{"compound": "LiPuVF6", "space_group": "P-31c, No. 163", "method": "r²SCAN+U", "formation energy from the elements [eV atom⁻¹]": -3.5}
{"compound": "Ti2IrS6", "space_group": "C2/m, No. 12", "method": "r²SCAN+rVV10", "formation energy from the elements [eV atom⁻¹]": -1.1}
{"compound": "VRu3", "space_group": "Pm-3m, No. 221", "method": "RPA@PBEsol", "remark": "doubtful: it includes the strain energy of another functional's geometry", "formation energy from the elements [eV atom⁻¹]": -0.1}
{"compound": "TiGeSi", "space_group": "Imm2, No. 44", "method": "MACE-MPA-0 (machine-learned potential)", "remark": "doubtful: it relaxed to a cell whose proportions differ from the given one's by over 8%", "formation energy from the elements [eV atom⁻¹]": -0.3}
{"compound": "In2Ga2AsSbP2", "space_group": "Pm, No. 6", "method": "HSE06", "formation energy from the elements [eV atom⁻¹]": -0.3}
{"compound": "C11H11F5O3S", "space_group": "P-1, No. 2", "method": "r²SCAN+rVV10", "formation energy from the elements [eV atom⁻¹]": -0.5}
{"compound": "C8H13N3O5", "space_group": "P21, No. 4", "method": "r²SCAN+rVV10", "formation energy from the elements [eV atom⁻¹]": -0.4}
{"compound": "La2RuZn4", "space_group": "P4/nmm, No. 129", "method": "optPBE-vdW", "remark": "doubtful: it includes the strain energy of another functional's geometry", "formation energy from the elements [eV atom⁻¹]": -0.4}